With SevenNet-0 (machine-learned potential), we obtain for intermetallic Ni₃Pt₂Ag [Cm] a formation energy of 0.1 eV per atom.

Calculations on K₄Ge₄As₂SbP [Cm] with PBEsol yield a hole mass (harmonic mean over directions) of 0.323 m_e.

With r2SCAN shifted to the HSE06 gap, we obtain for NaUO₂(AsO₄) [P-1] a refractive index at long wavelengths of 1.72, an electronic permittivity of 2.95, a refractive index at 589 nm of 1.74, a birefringence at long wavelengths of 0.069, a birefringence at 589 nm of 0.066 and a Abbe number of 40.

Calculations on aluminum vanadium tungsten oxide (AlVW₂O₈) [P2/c] (at T = 600 K) with r2SCAN+U yield a lattice thermal conductivity (a) of 6.0 W/(m K), a lattice thermal conductivity (b) of 4.7 W/(m K) and a lattice thermal conductivity (c) of 5.1 W/(m K).

With r²SCAN, we obtain for ordered Ba₀.₇₅Sr₀.₂₅F₂ [I4/mmm] (at T = 300 K) a lattice thermal conductivity of 4.9 W/(m K), an isotopically pure lattice thermal conductivity of 5.0 W/(m K), a lattice thermal conductivity in 100 nm grains of 3.1 W/(m K), a lattice thermal diffusivity of 2.4 mm²/s, an isochoric heat capacity of 2.03 MJ/(m³ K) and a heat capacity weighted anharmonic linewidth percent of frequency of 2.8.

Calculations on a-HfAlOxNy (Hf:Al = 53:47, O:N = 80:20) with r2SCAN+rVV10 (remark: a learned potential made the glass) yield a Cahill-Pohl minimum thermal conductivity at 300 K of 1.1 W/(m K), a Cahill-Pohl minimum thermal conductivity at high temperature of 1.2 W/(m K), a longitudinal speed of sound of 5.55 km/s and a transverse speed of sound of 2.94 km/s.

With r²SCAN, we obtain for Na₃AlB₄O₉ [P2₁/m] an energy above hull of 0.0 meV/atom, a cohesive energy of 5.99 eV/atom and a density of 2.63 g/cm³.

With r²SCAN, we obtain for barium magnesium arsenide (BaMg₅As₄) [P-3m1] a bulk modulus of 54 GPa.

With r²SCAN, we obtain for Ca₂Mn₂As₂N [I4/mmm] a states at the Fermi level per eV per atom of its element (Ca 3d) of 0.098, a states at the Fermi level per eV per atom of its element (Mn 3d) of 0.25, a states at the Fermi level per eV per atom of its element (As 4s) of 0.003, a states at the Fermi level per eV per atom of its element (As 4p) of 0.31 and a states at the Fermi level per eV per atom of its element (N 2p) of 0.13.

With r2SCAN+rVV10, we obtain for La3Bi7 [Cmmm] a computed band gap of 0.0 eV.

Calculations on sodium praseodymium telluride (NaPrTe₂) [Fd-3m] with r2SCAN+rVV10 (remark: 4f levels left out) yield a computed band gap of 1.3 eV.

Calculations on the TaN(11-20) [P-62m]/cubic ZnSe₂(100) interface with r2SCAN+rVV10 yield a shortest distance across of 2.02 Å.